Simulation summary

compound, symmetry, case, theory, result
SnP₂Se₃S₃, R3, T = 600 K, r2SCAN+rVV10, median speed of the phonons responsible for heat conduction along the easiest heat-flow direction 2.0 km/s; median lifetime of heat-carrying phonons along the direction of highest thermal conductivity 12 ps
CuCr₃O₈, C2/m, T = 600 K, r2SCAN+U, median speed of the phonons responsible for heat conduction along the easiest heat-flow direction 2.4 km/s; median lifetime of heat-carrying phonons along the direction of highest thermal conductivity 0.83 ps
P₂TeSe₆, R3, T = 300 K, r2SCAN+rVV10, median speed of the phonons responsible for heat conduction along the hardest heat-flow direction 1.1 km/s; τ_median of heat carriers along the axis of smallest κ 18 ps
HgGa₄Sb₄Te, R3m, T = 300 K, r2SCAN+rVV10, median speed of the phonons responsible for heat conduction along the hardest heat-flow direction 1.2 km/s; τ_median of heat carriers along the axis of smallest κ 16 ps
Bi2TeO6, P21/c, at 300 K, r2SCAN meta-GGA, median speed of the phonons responsible for heat conduction along the hardest heat-flow direction 1.1 km/s; τ_median of heat carriers along the axis of smallest κ 14 ps
SmBr₃ (samarium(III) bromide), Cmcm, T = 600 K, r2SCAN+rVV10, median speed of the phonons responsible for heat conduction along the easiest heat-flow direction 1.6 km/s; median lifetime of heat-carrying phonons along the direction of highest thermal conductivity 4.0 ps
AuSbSe, Cm, T = 300 K, r2SCAN+rVV10, median speed of the phonons responsible for heat conduction along the hardest heat-flow direction 0.76 km/s; τ_median of heat carriers along the axis of smallest κ 14 ps
CsVS2, C2/c, at 300 K, r2SCAN+rVV10, median speed of the phonons responsible for heat conduction along the hardest heat-flow direction 1.3 km/s; τ_median of heat carriers along the axis of smallest κ 11 ps
Cu₂ZrTeSeS, C2/m, T = 300 K, r2SCAN meta-GGA, median speed of the phonons responsible for heat conduction along the hardest heat-flow direction 1.1 km/s; τ_median of heat carriers along the axis of smallest κ 31 ps
β-tellurium monoiodide, C2/m, T = 300 K, r2SCAN+rVV10, median speed of the phonons responsible for heat conduction along the hardest heat-flow direction 0.80 km/s; τ_median of heat carriers along the axis of smallest κ 15 ps
PtSnS₄, P2/m, T = 600 K, r2SCAN+rVV10, median speed of the phonons responsible for heat conduction along the hardest heat-flow direction 1.2 km/s; τ_median of heat carriers along the axis of smallest κ 39 ps
groutite (manganese oxyhydroxide), -, T = 600 K, r2SCAN+U, median speed of the phonons responsible for heat conduction along the hardest heat-flow direction 2.6 km/s; τ_median of heat carriers along the axis of smallest κ 9.7 ps
K2Ti4O9, C2/m, at 600 K, r2SCAN meta-GGA, median speed of the phonons responsible for heat conduction along the hardest heat-flow direction 2.4 km/s; τ_median of heat carriers along the axis of smallest κ 4.2 ps
Cr3C2, Pnma, at 600 K, r2SCAN meta-GGA, median speed of the phonons responsible for heat conduction along the easiest heat-flow direction 3.3 km/s; median lifetime of heat-carrying phonons along the direction of highest thermal conductivity 2.8 ps
InAl₁₁O₁₇, P6₃/mmc, T = 300 K, r2SCAN meta-GGA, median speed of the phonons responsible for heat conduction along the easiest heat-flow direction 3.6 km/s; median lifetime of heat-carrying phonons along the direction of highest thermal conductivity 4.0 ps
ordered Hf₀.₅Ti₀.₅S₃, Pm, T = 600 K, r2SCAN+rVV10, median speed of the phonons responsible for heat conduction along the hardest heat-flow direction 1.8 km/s; τ_median of heat carriers along the axis of smallest κ 33 ps
SrRhRuO₆, P312, T = 600 K, r2SCAN meta-GGA, median speed of the phonons responsible for heat conduction along the hardest heat-flow direction 1.7 km/s; τ_median of heat carriers along the axis of smallest κ 4.3 ps
PtGeSeS₂, C2/m, T = 300 K, r2SCAN+rVV10, median speed of the phonons responsible for heat conduction along the easiest heat-flow direction 2.6 km/s; median lifetime of heat-carrying phonons along the direction of highest thermal conductivity 30 ps
anti-bixbyite magnesium arsenide, -, T = 600 K, r2SCAN meta-GGA, median phonon group velocity (heat-carrying modes) 2.7 km/s; median lifetime of heat-carrying phonons 12 ps
Bi2Cu5B4O14, P-1, at 300 K, r2SCAN meta-GGA, median phonon group velocity (heat-carrying modes) 2.0 km/s
AgSiF₆, P1̄, T = 600 K, r2SCAN meta-GGA, median speed of the phonons responsible for heat conduction along the hardest heat-flow direction 2.0 km/s; τ_median of heat carriers along the axis of smallest κ 1.9 ps
SrCo₄O₈, C2/m, T = 300 K, r2SCAN+U, median speed of the phonons responsible for heat conduction along the easiest heat-flow direction 3.6 km/s; median lifetime of heat-carrying phonons along the direction of highest thermal conductivity 6.1 ps
γ-copper molybdate, -, T = 600 K, r2SCAN meta-GGA, median speed of the phonons responsible for heat conduction along the easiest heat-flow direction 2.0 km/s; median lifetime of heat-carrying phonons along the direction of highest thermal conductivity 3.5 ps
BaTb2S4, Pnma, at 600 K, r2SCAN+rVV10, median speed of the phonons responsible for heat conduction along the hardest heat-flow direction 1.6 km/s; τ_median of heat carriers along the axis of smallest κ 11 ps